Simulation summary

Crystal, Space group, Method, Result
Au, Fm-3m, EAM (force field), unit cell volume (4 atoms) 67.42 Å³
KCuTe, P63/mmc, PET-OMat-S+D3(BJ) (machine-learned potential), unit cell volume 164.8 Å³; number of atoms in the cell 6; volume per atom 27.47 Å³
BaLaZn4, P6/mmm, DFT-HSE06, unit cell volume 157.9 Å³; number of formula units Z 1
Pb1 S3 Ti1, Pm-3m, DFT-HSE06, unit cell volume (5 atoms) 106.4 Å³
Cs1 F7 Mo2, P4/mmm, r2SCAN+U, unit cell volume (Z = 1) 184.8 Å³
Ba1 Cu1 In1 Mg1 Se4, I-4, DFT-r2SCAN, unit cell volume 429.8 Å³; number of formula units Z 2
Al2 Co3 Hf3 In1 Ir3, Imm2, DFT-HSE06, unit cell volume 371.9 Å³; number of atoms in the cell 24; volume per atom 15.50 Å³
As1 Cs1 O6 S1, Cmcm, r2SCAN+rVV10, unit cell volume 577.1 Å³; number of atoms in the cell 36; volume per atom 16.03 Å³
Se6 Ti1 Zr1, Pm, optB88-vdW, unit cell volume 191.9 Å³; number of formula units Z 1; volume per atom 23.98 Å³
lithium indium oxide, R-3m, DFT-r2SCAN, "unit cell volume (hexagonal axes, 12 atoms) 130.8 Å³"
C1 F1 Na1 O3 Sr1, P-6m2, MS2, unit cell volume (Z = 1) 107.5 Å³; volume per atom 15.36 Å³
Ag3 Rb3 Sb6 Sn14, Pm-3, r2SCAN+rVV10, unit cell volume (52 atoms) 1785 Å³
Co1 Ir1 Ru1, P3m1, MACE-MPA-0 (machine-learned potential), unit cell volume 39.82 Å³; number of atoms in the cell 3
La8 P4 S1 Se2, C2/m, DFT-PBEsol, unit cell volume 839.8 Å³; number of atoms in the cell 30
Zn2AlNS2, Cmc21, SevenNet-0+D3(BJ) (machine-learned potential), unit cell volume 387.7 Å³; number of atoms in the cell 24; volume per atom 16.16 Å³
Mo3 Ta1, P4/mmm, DFT-PBEsol, unit cell volume 63.43 Å³; number of atoms in the cell 4